Calculations on LiEuGaF6 (space group P312) with r2SCAN+rVV10 yield a cell volume of 117.7 Å³ and a number of formula units Z of 1. With MACE-MPA-0 (machine-learned potential), we obtain for AgInSe2 (space group P3m1) a volume of the conventional unit cell (4 atoms) of 117.2 Å³ and a volume per atom of 29.29 Å³. Calculations on Mg3Te4O11 (space group P-1) with r2SCAN meta-GGA yield a cell volume V (Z = 2) of 510.5 Å³. With r2SCAN meta-GGA, we obtain for Tl2BaTiSe4 (space group I-42m) a conventional cell volume of 490.9 Å³ and a number of atoms in the cell of 16. Calculations on LaYP2 (space group P4/mmm) with PET-OMAD-S (machine-learned potential) yield a unit cell volume (Z = 1) of 98.21 Å³. Calculations on SrPbP (space group P-6m2) with PET-OMat-S (machine-learned potential) yield a unit cell volume (3 atoms) of 89.47 Å³. With r2SCAN meta-GGA, we obtain for SrNiAuZn (space group R3m) a unit cell volume (hexagonal axes, Z = 3) of 257.8 Å³. Calculations on CuGaSi2 (space group Cmmm) with r2SCAN meta-GGA yield a unit-cell volume (Z = 40) of 2701 Å³. With DFT (PBEsol), we obtain for TaNbWMo (space group I4/mmm) a unit cell volume of 262.3 Å³, a number of atoms in the cell of 16 and a volume per atom of 16.40 Å³. Calculations on AgCdGaSe3 (space group Cc) with r2SCAN meta-GGA yield a conventional cell volume of 629.7 Å³ and a number of formula units Z of 4. Calculations on Bi2O3 (space group P-421c) with HSE06 hybrid DFT yield a unit cell volume of 354.4 Å³ and a number of atoms in the cell of 20. With DFT (PBEsol), we obtain for Sr4AsI5 (space group C2/m) a unit cell volume of 810.0 Å³ and a number of atoms in the cell of 20. With DFT (PBEsol), we obtain for CsAlS2 (space group Ama2) a volume of the conventional unit cell of 534.6 Å³, a number of formula units Z of 4 and a volume per atom of 33.42 Å³. With r2SCAN meta-GGA, we obtain for Rb2NaKH4 (space group Cmmm) a conventional cell volume (16 atoms) of 369.0 Å³ and a volume per atom of 23.06 Å³. With r2SCAN meta-GGA, we obtain for CaZrO3 (space group Pnma) a volume of the unit cell (Z = 4) of 277.7 Å³. Calculations on Cs2GeCl3Br (space group Fmm2) with r2SCAN meta-GGA yield a conventional cell volume (28 atoms) of 989.6 Å³. With HSE06+D3, we obtain for Ge2H6Cl5SeTa (space group Cmc2_1) a unit cell volume of 1293 Å³ and a number of formula units Z of 4. Calculations on K4Zn7Sn6Sb10 (space group P-4) with HSE06 hybrid DFT yield a unit cell volume of 1668 Å³ and a number of atoms in the cell of 54. With HSE06 hybrid DFT, we obtain for Ti3Co2Al3 (space group P-62m) a unit cell volume of 114.7 Å³, a number of formula units Z of 1 and a volume per atom of 14.34 Å³. With MACE-MPA-0 (machine-learned potential), we obtain for Al2SSe2 (space group Imm2) a cell volume V of 247.4 Å³, a number of atoms in the cell of 10 and a volume per atom of 24.74 Å³. Calculations on Ti3S4Te2 (space group P-3m1) with r2SCAN+rVV10 yield a unit cell volume of 197.3 Å³ and a number of formula units Z of 1. Calculations on MgHg3S4 (space group P-43m) with HSE06 hybrid DFT yield a unit cell volume of 201.4 Å³ and a number of formula units Z of 1. Calculations on Ba2TiFeO6 (space group P4/mmm) with PET-OMat-S (machine-learned potential) yield a cell volume V (Z = 1) of 131.6 Å³. Calculations on RuSbS (space group P2_1/c) with MACE-MPA-0 (machine-learned potential) yield a unit cell volume (Z = 4) of 225.5 Å³. With PET-MAD-S 1.6 (machine-learned potential), we obtain for GaAlPSb (space group P3m1) a unit cell volume (4 atoms) of 99.08 Å³. Calculations on PbO2 (space group I4_1/amd) with SevenNet-l3i5 (machine-learned potential) yield a unit cell volume (12 atoms) of 201.5 Å³. Calculations on C4H5N3Se (space group P-1) with rev-vdW-DF2 yield a volume of the conventional unit cell (Z = 2) of 287.5 Å³. Calculations on Eu2Mg3H10 (space group C2/m) with r2SCAN meta-GGA yield a cell volume V of 661.2 Å³ and a number of formula units Z of 4. Calculations on SrLi2Ag (space group Cmcm) with PET-OMat-S (machine-learned potential) yield a volume of the conventional unit cell of 421.9 Å³, a number of formula units Z of 4 and a volume per atom of 26.37 Å³. With r2SCAN+U, we obtain for KMo(PO4)2 (space group C2/m) a cell volume (Z = 2) of 345.1 Å³. With r2SCAN+SOC, we obtain for Mg2InRu3Ir3Sn3 (space group Imm2) a conventional cell volume (Z = 2) of 381.1 Å³. With r2SCAN meta-GGA, we obtain for Cu4Sn (space group P4/nbm) a volume of the unit cell (10 atoms) of 146.6 Å³ and a volume per atom of 14.66 Å³.